Mg₃Ni₂ (space group R3̄, rhombohedral) by r2SCAN → absorption of a small sphere in water (400 to 700 nm) 15 μm²/μm³, absorption of a small sphere in water (700 to 1350 nm) 5.2 μm²/μm³
TaC (100) (Fm3̄m)/InGaZnO₄ (112̄0) (R3m) contact by r2SCAN+rVV10 with HSE06 band edges (remark: this method failed a lab check: a barrier's change between two metals on one substrate) → electron barrier -0.0843 eV, hole barrier 3.07 eV
La₆NiGe₂S₁₄ (space group P3, trigonal) by r2SCAN → mean phonon frequency (La) 109 cm-1, mean phonon frequency (Ni) 126 cm-1, mean phonon frequency (Ge) 214 cm-1, mean phonon frequency (S) 229 cm-1
Mg2GeTe4 (space group I-42m) by HSE06 → theoretical band gap 1.69 eV
ZnGaON (space group Pmc2₁, orthorhombic), 600 K by r2SCAN → lattice thermal conductivity 17 W/(m K), isotopically pure lattice thermal conductivity 17 W/(m K), lattice thermal conductivity in 100 nm grains 9.1 W/(m K), lattice thermal diffusivity 5.1 mm²/s, isochoric heat capacity 3.27 MJ/(m³ K), heat capacity weighted anharmonic linewidth percent of frequency 2.2
film of Zr₅Al₃C (101̄0) (P6₃/mcm) on AgScO₂ (0001) (R3̄m) by r2SCAN+rVV10 (remark: this method failed a lab check: work of separation) → work of separation 3.18 J/m²
amorphous Ga29Se71 by r2SCAN with HSE06's shift (remark: a learned potential made the glass) → refractive index at 1550 nm 2.630
Ta₄AuC₂P (space group P6̄m2, hexagonal) by PBEsol → bulk modulus 247 GPa
alpha-SnO (space group P4/nmm), +2.4% uniaxial strain along [110], other dimensions held by HSE06+D3(BJ) → theoretical band gap 0.29 eV [measured: unstrained SnO (P4/nmm): band gap = 0.7 eV (indirect, optical absorption)]
V₂CO (space group I4₁/amd, tetragonal) by PBEsol → density of states within about 0.2 eV of the Fermi level 0.825 states/eV per atom
Ti₂IrPdCu₂Ga₂ (space group P4̄m2, tetragonal) by r2SCAN → quadrupole coupling size (Pd) 10.0 MHz, highest NQR line (Pd) 3.01 MHz, field gradient Vzz (Ga) -1.00 ×10²¹ V/m², field gradient's asymmetry (Ga) 0.49, quadrupole coupling size (Ga) 4.14 MHz, highest NQR line (Ga) 2.15 MHz
Ta₂V₄O₉ (space group P3̄c1, trigonal) by HSE06 → theoretical least direct gap 2.00 eV, theoretical band gap with spin-orbit coupling 1.76 eV
stannite Cu₂HgSnTe₄, strained +2.25% in shear between [110] and [001] by r2SCAN → lowest optical phonon at the zone centre (negative if imaginary) 36.18 cm⁻¹
Sc2In (space group P63/mmc), (10-10) surface, ending in half a plane of Sc over ScIn by r2SCAN → tensile surface stress averaged over directions 0.6 N/m
CuCoRhF₆ (space group Pc, monoclinic) by r2SCAN+U → magnetic moment 0.00 μB/atom
Nb5Ga3 (space group I4/mcm) by r2SCAN → bulk modulus 176 GPa
Ba₃Ca₂Si₂N₆ (space group C2/c, monoclinic) by r2SCAN → elastic constant (C44) 38.2 GPa, elastic constant (C55) 31.3 GPa, elastic constant (C66) 38.9 GPa, elastic constant (C15) 2.8 GPa, elastic constant (C25) -9.2 GPa, elastic constant (C35) 5.8 GPa
CoPt₂IrTe₆ (space group P2/m, monoclinic), nonmagnetic calculation by r2SCAN+rVV10 → volume 23.3 Å³/atom
Rb₆InP₃S₁₄ (space group C2/c, monoclinic) by r2SCAN+rVV10 → shear modulus 9.9 GPa, Young's modulus 25.2 GPa, Poisson ratio 0.28, density 2.93 g/cm³, hydrostatic bulk modulus 18.6 GPa, universal anisotropy index 0.37
C₆H₁₈F₄O₂P₂Si (space group P2₁/c, monoclinic) by r2SCAN+rVV10 → energy above hull 0.0 meV/atom, cohesive energy 4.23 eV/atom, density 1.65 g/cm³
BaSi2P2 (space group P42mc) by r2SCAN → highest phonon frequency 485 cm-1, highest longitudinal phonon frequency at gamma 480 cm-1, mean phonon frequency 251 cm-1, Debye temperature of the mean phonon frequency 482 K, widest phonon gap 33 cm-1, zero point energy 46.7 meV/atom
TlBr (100) (Pm3̄m)/PbTiO₃ (100) (P4mm) stack by r2SCAN+rVV10 with HSE06 band edges → valence offset (film less substrate) 0.37 eV, conduction offset (film less substrate) -0.64 eV
LaYO₂Se (space group P2₁/m, monoclinic), p-type transport by r2SCAN+SOC → Seebeck coefficient at 600 K (doping 1e+18 per cm³) 630 μV/K, Seebeck coefficient at 600 K (doping 1e+19 per cm³) 432 μV/K, Seebeck coefficient at 600 K (doping 1e+20 per cm³) 240 μV/K, Seebeck coefficient at 600 K (doping 1e+21 per cm³) 81 μV/K
HfTa₃Mn₄ (space group P4/mmm, tetragonal) by r2SCAN → theoretical band gap with spin-orbit coupling 0.00 eV